First-principles data

Calculations on ordered Ga0.5Al0.5P (#160) with PET-MAD-S 1.6 (machine-learned potential) yield a cell volume (hexagonal axes) of 244.7 Å³ and a number of atoms in the cell of 12.

Calculations on Sn2GeSeTe2 (#156) with DFT-PBEsol yield a unit cell volume (Z = 1) of 167.1 Å³.

With DFT-r2SCAN, we obtain for Au3Rb3Sb2 (#166) a conventional cell volume (hexagonal axes, 24 atoms) of 807.6 Å³.

Calculations on Al2Ga2PAs3 (#115) with PET-OMAD-S (machine-learned potential) yield a cell volume of 177.3 Å³ and a number of formula units Z of 1.

With DFT-PBEsol, we obtain for ScAlGa2N4 (Pm) a unit cell volume of 94.56 Å³, a number of atoms in the cell of 8 and a volume per atom of 11.82 Å³.

Calculations on ZrGeS3Se (#36) with rVV10 yield a conventional cell volume of 555.2 Å³, a number of atoms in the cell of 24 and a volume per atom of 23.13 Å³.

Calculations on V16InBi15O64 (#119) with DFT-r2SCAN yield a unit-cell volume of 2723 Å³ and a number of formula units Z of 2.

With DFT-PBEsol, we obtain for SnNi2Pd2Ge (#12) a volume of the conventional unit cell of 347.2 Å³ and a number of atoms in the cell of 24.